Computed values

r²SCAN predicts that Ni$_5$Ga$_6$ [P$\bar{3}$m1] has a net magnetic moment of 0.00 μB per formula unit.
GGA-PBEsol gives CoRh6Pt [P4/mmm] a total spin moment of 0.00 μB/formula unit.
r²SCAN+U gives K2NpI4Cl2 [C2/m] a total spin moment of 0.00 μB/formula unit.
r²SCAN gives Mg$_6$V$_{11}$TcO$_{36}$ [Cm] (remark: the magnetic order is undecided) a magnetic moment per formula unit of 2.00 μB.
r²SCAN gives MnNiRuSn [F$\bar{4}$3m] a magnetic moment of 5.02 μB/formula unit.
vdW-DF-cx gives VSn$_2$PtS$_8$ [P2/m] (remark: another spin order may be lower) a total magnetic moment of 1.02 μB/formula unit.
r²SCAN predicts that Mn$_2$FeO$_4$ [C2/c] has a total magnetic moment per formula unit of 4.00 μB.
r²SCAN predicts that Ba$_3$Mg$_4$Cd$_2$As$_6$ [P31m] has a magnetic moment of 0.00 μB per formula unit.
optB88-vdW gives rock-salt vanadium(III) nitride [Fm$\bar{3}$m] a magnetic moment per formula unit of 0.00 μB.
vdW-DF2 predicts that VAlO$_3$ [P2$_1$/m] (remark: not the ground state) has a total spin moment of 2.0 μB/formula unit.
GGA-PBEsol predicts that MoNi$_3$ [R$\bar{3}$m] (remark: another spin order may be lower) has a total moment μ$_{tot}$ of 0.93 μB per formula unit.
r²SCAN predicts that A15 V$_3$Pt [Pm$\bar{3}$n] has a total moment μ$_{tot}$ of 0.00 μB per formula unit.